Computed values

According to r²SCAN, NaTlMg2F6 (space group P4/mmm) has a principal component of the electric field gradient at the sodium site of 0.007 ×10²¹ V/m², an electric field gradient asymmetry η at the sodium nucleus of 0.00, an absolute value of eQV_zz/h at the sodium nucleus of 0.017 MHz, a highest-frequency Na NQR line of 0.008 MHz, a principal component of the electric field gradient at the thallium site of 1.06 ×10²¹ V/m² and an electric field gradient asymmetry η at the thallium nucleus of 0.00.
According to r²SCAN, orthorhombic ScIrGa (space group Pnma) has a principal component of the electric field gradient at the scandium site of 1.50 ×10²¹ V/m², an electric field gradient asymmetry η at the scandium nucleus of 0.33, an absolute value of eQV_zz/h at the scandium nucleus of 7.95 MHz, a highest-frequency Sc NQR line of 1.69 MHz, a principal component of the electric field gradient at the gallium site of 6.13 ×10²¹ V/m² and an electric field gradient asymmetry η at the gallium nucleus of 0.61.
According to r²SCAN+rVV10, Ba2SnSbAs (space group P21/m) has a principal component of the electric field gradient at the arsenic site of 17.2 ×10²¹ V/m², an electric field gradient asymmetry η at the arsenic nucleus of 0.09, an absolute value of eQV_zz/h at the arsenic nucleus of 129 MHz and a highest-frequency As NQR line of 64.8 MHz.
According to r²SCAN, monoclinic La2Bi4O9 (space group C2) has a principal component of the electric field gradient at the lanthanum site of 4.77 ×10²¹ V/m², an electric field gradient asymmetry η at the lanthanum nucleus of 0.57, an absolute value of eQV_zz/h at the lanthanum nucleus of 23.8 MHz and a highest-frequency La NQR line of 4.92 MHz.
At the r²SCAN+rVV10 level, triclinic Rb2AgPSe4 (space group P-1) shows a principal component of the electric field gradient at the silver site of 8.47 ×10²¹ V/m², an electric field gradient asymmetry η at the silver nucleus of 0.48, a principal component of the electric field gradient at the phosphorus site of -0.88 ×10²¹ V/m² and an electric field gradient asymmetry η at the phosphorus nucleus of 0.66.
According to r²SCAN+rVV10, monoclinic TlAuI3 (space group C2/m) has a principal component of the electric field gradient at the thallium site of -6.82 ×10²¹ V/m² and an electric field gradient asymmetry η at the thallium nucleus of 0.38.
At the r²SCAN level, Mg2CuAl3 (space group P63/mmc) shows a principal component of the electric field gradient at the magnesium site of -0.33 ×10²¹ V/m², an electric field gradient asymmetry η at the magnesium nucleus of 0.00, an absolute value of eQV_zz/h at the magnesium nucleus of 1.60 MHz, a highest-frequency Mg NQR line of 0.480 MHz, a principal component of the electric field gradient at the copper site of -1.51 ×10²¹ V/m² and an electric field gradient asymmetry η at the copper nucleus of 0.00.
According to r²SCAN, tetragonal AgBiMo4O14 (space group I4) has a principal component of the electric field gradient at the molybdenum site of -2.52 ×10²¹ V/m², an electric field gradient asymmetry η at the molybdenum nucleus of 0.34, an absolute value of eQV_zz/h at the molybdenum nucleus of 1.34 MHz and a highest-frequency Mo NQR line of 0.394 MHz.
At the r²SCAN level, tetragonal Au2ZnAl (space group P4mm) shows a principal component of the electric field gradient at the zinc site of -4.01 ×10²¹ V/m², an electric field gradient asymmetry η at the zinc nucleus of 0.00, an absolute value of eQV_zz/h at the zinc nucleus of 11.8 MHz, a highest-frequency Zn NQR line of 3.55 MHz, a principal component of the electric field gradient at the aluminum site of -2.52 ×10²¹ V/m² and an electric field gradient asymmetry η at the aluminum nucleus of 0.00.
At the r²SCAN level, Sc6RuZn3 (space group P21/m) shows a principal component of the electric field gradient at the ruthenium site of 8.39 ×10²¹ V/m², an electric field gradient asymmetry η at the ruthenium nucleus of 0.70, an absolute value of eQV_zz/h at the ruthenium nucleus of 93.4 MHz and a highest-frequency Ru NQR line of 26.0 MHz.
At the r²SCAN level, monoclinic V10Fe (space group C2/m) shows a principal component of the electric field gradient at the iron site of 0.61 ×10²¹ V/m² and an electric field gradient asymmetry η at the iron nucleus of 0.45.
According to r²SCAN, tetragonal YCoNiSi2 (space group I-4m2) has a principal component of the electric field gradient at the yttrium site of -1.53 ×10²¹ V/m², an electric field gradient asymmetry η at the yttrium nucleus of 0.00, a principal component of the electric field gradient at the cobalt site of -3.03 ×10²¹ V/m², an electric field gradient asymmetry η at the cobalt nucleus of 0.00, an absolute value of eQV_zz/h at the cobalt nucleus of 30.7 MHz and a highest-frequency Co NQR line of 6.59 MHz.
At the r²SCAN+rVV10 level, triclinic C12H11CuIN3S2 (space group P-1) shows a principal component of the electric field gradient at the copper site of -4.36 ×10²¹ V/m², an electric field gradient asymmetry η at the copper nucleus of 0.66, an absolute value of eQV_zz/h at the copper nucleus of 23.2 MHz, a highest-frequency Cu NQR line of 12.4 MHz, a principal component of the electric field gradient at the iodine site of 30.4 ×10²¹ V/m² and an electric field gradient asymmetry η at the iodine nucleus of 0.37.
According to r²SCAN, CoRhGa2 (space group P4/mmm) has a principal component of the electric field gradient at the gallium site of 0.69 ×10²¹ V/m², an electric field gradient asymmetry η at the gallium nucleus of 0.85, an absolute value of eQV_zz/h at the gallium nucleus of 2.85 MHz and a highest-frequency Ga NQR line of 1.59 MHz.
At the r²SCAN level, cubic ScZrW4 (space group F-43m) shows a principal component of the electric field gradient at the scandium site of 0.00 ×10²¹ V/m², a principal component of the electric field gradient at the zirconium site of 0.00 ×10²¹ V/m², a principal component of the electric field gradient at the tungsten site of -14.1 ×10²¹ V/m² and an electric field gradient asymmetry η at the tungsten nucleus of 0.00.
At the r²SCAN level, MgIn6Sn (space group P4/mmm) shows a principal component of the electric field gradient at the magnesium site of 0.07 ×10²¹ V/m², an electric field gradient asymmetry η at the magnesium nucleus of 0.00, an absolute value of eQV_zz/h at the magnesium nucleus of 0.341 MHz, a highest-frequency Mg NQR line of 0.102 MHz, a principal component of the electric field gradient at the tin site of 4.16 ×10²¹ V/m² and an electric field gradient asymmetry η at the tin nucleus of 0.00.
At the r²SCAN+rVV10 level, tetragonal Rb2IrBrCl5 (space group I4mm) shows a principal component of the electric field gradient at the rubidium site of -0.22 ×10²¹ V/m², an electric field gradient asymmetry η at the rubidium nucleus of 0.55, an absolute value of eQV_zz/h at the rubidium nucleus of 0.712 MHz, a highest-frequency Rb NQR line of 0.374 MHz, a principal component of the electric field gradient at the bromine site of 42.6 ×10²¹ V/m² and an electric field gradient asymmetry η at the bromine nucleus of 0.00.
According to r²SCAN, orthorhombic LiInZrSe3 (space group Cmcm) has a principal component of the electric field gradient at the lithium site of -0.101 ×10²¹ V/m², an electric field gradient asymmetry η at the lithium nucleus of 0.15, an absolute value of eQV_zz/h at the lithium nucleus of 0.098 MHz, a highest-frequency Li NQR line of 0.049 MHz, a principal component of the electric field gradient at the indium site of -3.78 ×10²¹ V/m² and an electric field gradient asymmetry η at the indium nucleus of 0.34.
At the r²SCAN+rVV10 level, monoclinic CsHgI2F (space group P21/m) shows a principal component of the electric field gradient at the cesium site of 7.25 ×10²¹ V/m², an electric field gradient asymmetry η at the cesium nucleus of 0.58, an absolute value of eQV_zz/h at the cesium nucleus of 0.602 MHz, a highest-frequency Cs NQR line of 0.124 MHz, a principal component of the electric field gradient at the fluorine site of 12.1 ×10²¹ V/m² and an electric field gradient asymmetry η at the fluorine nucleus of 0.01.
At the r²SCAN+rVV10 level, tetragonal RaGa2Te4 (space group I422) shows a principal component of the electric field gradient at the radium site of 7.04 ×10²¹ V/m², an electric field gradient asymmetry η at the radium nucleus of 0.00, a principal component of the electric field gradient at the gallium site of 0.79 ×10²¹ V/m², an electric field gradient asymmetry η at the gallium nucleus of 0.41, an absolute value of eQV_zz/h at the gallium nucleus of 3.28 MHz and a highest-frequency Ga NQR line of 1.68 MHz.
According to r²SCAN, hexagonal V5Ge3C (space group P63/mcm) has a principal component of the electric field gradient at the germanium site of -10.9 ×10²¹ V/m², an electric field gradient asymmetry η at the germanium nucleus of 0.95, an absolute value of eQV_zz/h at the germanium nucleus of 51.5 MHz, a highest-frequency Ge NQR line of 7.91 MHz, a principal component of the electric field gradient at the carbon site of -0.11 ×10²¹ V/m² and an electric field gradient asymmetry η at the carbon nucleus of 0.61.
According to r²SCAN+U, trigonal NiRhAsO6 (space group P-31c) has a principal component of the electric field gradient at the nickel site of -0.69 ×10²¹ V/m², an electric field gradient asymmetry η at the nickel nucleus of 0.00, an absolute value of eQV_zz/h at the nickel nucleus of 2.72 MHz, a highest-frequency Ni NQR line of 1.36 MHz, a principal component of the electric field gradient at the rhodium site of -0.14 ×10²¹ V/m² and an electric field gradient asymmetry η at the rhodium nucleus of 0.00.
According to r²SCAN, tetragonal Ca7Ni4Sn13 (space group P4/m) has a principal component of the electric field gradient at the nickel site of -2.88 ×10²¹ V/m², an electric field gradient asymmetry η at the nickel nucleus of 0.06, an absolute value of eQV_zz/h at the nickel nucleus of 11.3 MHz and a highest-frequency Ni NQR line of 5.65 MHz.
At the r²SCAN level, Mo2CrIr5 (space group Amm2) shows a principal component of the electric field gradient at the chromium site of -1.60 ×10²¹ V/m², an electric field gradient asymmetry η at the chromium nucleus of 0.78, an absolute value of eQV_zz/h at the chromium nucleus of 5.79 MHz and a highest-frequency Cr NQR line of 3.18 MHz.
According to r²SCAN, tetragonal KFe2As2 (space group I4/mmm) has a principal component of the electric field gradient at the arsenic site of 3.95 ×10²¹ V/m², an electric field gradient asymmetry η at the arsenic nucleus of 0.30, an absolute value of eQV_zz/h at the arsenic nucleus of 29.7 MHz and a highest-frequency As NQR line of 15.1 MHz.
At the r²SCAN level, orthorhombic Fe3Pt3Cu2 (space group Immm) shows a principal component of the electric field gradient at the copper site of 0.79 ×10²¹ V/m², an electric field gradient asymmetry η at the copper nucleus of 0.94, an absolute value of eQV_zz/h at the copper nucleus of 4.21 MHz and a highest-frequency Cu NQR line of 2.40 MHz.
According to r²SCAN+rVV10, C10H10N4OS (space group P-1) has a principal component of the electric field gradient at the oxygen site of 14.3 ×10²¹ V/m², an electric field gradient asymmetry η at the oxygen nucleus of 0.58, an absolute value of eQV_zz/h at the oxygen nucleus of 8.87 MHz, a highest-frequency O NQR line of 2.52 MHz, a principal component of the electric field gradient at the sulfur site of 22.4 ×10²¹ V/m² and an electric field gradient asymmetry η at the sulfur nucleus of 0.46.
At the r²SCAN level, monoclinic Pd2Ag2AuIn2 (space group C2/m) shows a principal component of the electric field gradient at the palladium site of -3.26 ×10²¹ V/m², an electric field gradient asymmetry η at the palladium nucleus of 0.32, an absolute value of eQV_zz/h at the palladium nucleus of 52.0 MHz, a highest-frequency Pd NQR line of 15.3 MHz, a principal component of the electric field gradient at the silver site of 2.99 ×10²¹ V/m² and an electric field gradient asymmetry η at the silver nucleus of 0.37.
According to r²SCAN, trigonal SrIrSiO6 (space group P312) has a principal component of the electric field gradient at the strontium site of -7.92 ×10²¹ V/m², an electric field gradient asymmetry η at the strontium nucleus of 0.01, an absolute value of eQV_zz/h at the strontium nucleus of 58.4 MHz and a highest-frequency Sr NQR line of 9.74 MHz.
At the r²SCAN level, monoclinic NaCu2(SeO4)2(OH)2 (space group C2/m) shows a principal component of the electric field gradient at the sodium site of 0.50 ×10²¹ V/m², an electric field gradient asymmetry η at the sodium nucleus of 0.94, an absolute value of eQV_zz/h at the sodium nucleus of 1.27 MHz, a highest-frequency Na NQR line of 0.721 MHz, a principal component of the electric field gradient at the copper site of -17.8 ×10²¹ V/m² and an electric field gradient asymmetry η at the copper nucleus of 0.08.
At the r²SCAN level, V2CrPtN (space group P4/mmm) shows a principal component of the electric field gradient at the vanadium site of -6.01 ×10²¹ V/m², an electric field gradient asymmetry η at the vanadium nucleus of 0.07, an absolute value of eQV_zz/h at the vanadium nucleus of 7.56 MHz, a highest-frequency V NQR line of 1.62 MHz, a principal component of the electric field gradient at the chromium site of -3.98 ×10²¹ V/m² and an electric field gradient asymmetry η at the chromium nucleus of 0.00.
According to r²SCAN, hexagonal TmMgIn (space group P-62m) has a principal component of the electric field gradient at the magnesium site of 0.24 ×10²¹ V/m², an electric field gradient asymmetry η at the magnesium nucleus of 0.10, an absolute value of eQV_zz/h at the magnesium nucleus of 1.17 MHz and a highest-frequency Mg NQR line of 0.350 MHz.